r²SCAN with HSE06 band edges predicts that a V_W center in rhombohedral calcium tungsten oxide (Ca3WO6) [R-3] (Wyckoff site 3a, x = 0, y = 0, z = 0) (remark: further charges may be stable) has a unpaired electrons (charge -4) of 0.00. r²SCAN+rVV10 with HSE06 band edges predicts that a V_Mg center in tetragonal magnesium cadmium zinc selenide (MgCdZn2Se4) [I-42m] (remark: further charges may be stable) has a unpaired electrons (charge +2) of 0.00, a unpaired electrons (charge 0) of 0.00, a unpaired electrons (charge -1) of 1 and a unpaired electrons (charge -2) of 0.00. r²SCAN with HSE06 band edges gives an Al_As center in B3 AlAs a unpaired electrons (charge +2) of 0.00, a unpaired electrons (charge +1) of 1, a unpaired electrons (charge 0) of 0.00, a unpaired electrons (charge -1) of 1 and a unpaired electrons (charge -2) of 0.00. r²SCAN with HSE06 band edges gives a V_N center in orthorhombic Hf2N2S [Immm] a unpaired electrons (charge +3) of 0.00, a unpaired electrons (charge +2) of 1, a unpaired electrons (charge +1) of 0.00, a unpaired electrons (charge 0) of 1, a unpaired electrons (charge -1) of 2 and a unpaired electrons (charge -2) of 3. r²SCAN with HSE06 band edges gives an In_Si center in triclinic iron aluminum silicide (Fe3Al2Si3) [P-1] (Wyck. 2i, x/a = 0.46, y/b = 0.59, z/c = 0.65) (remark: further charges may be stable) a unpaired electrons (charge -1) of 0.00 and a unpaired electrons (charge -2) of 1. r²SCAN+rVV10 with HSE06 band edges gives O vacancy in Sn3O4 [P21/c] (site 4e at 0.23 0.68 0.5) (remark: further charges may be stable) a unpaired electrons (charge +2) of 0.00, a unpaired electrons (charge +1) of 1, a unpaired electrons (charge 0) of 0.00 and a unpaired electrons (charge -1) of 1. r²SCAN with HSE06 band edges gives F on O's site in Ba2CaWO6 [I4/m] (site 8h at 0.24 0.3 0) (remark: further charges may be stable) a unpaired electrons (charge +1) of 0.00 and a unpaired electrons (charge 0) of 1. r²SCAN+rVV10 with HSE06 band edges gives a Rb_i center in orthorhombic rubidium palladium selenide (Rb2Pd3Se4) [Fddd] (remark: further charges may be stable) a unpaired electrons (charge +1) of 0.00 and a unpaired electrons (charge 0) of 1.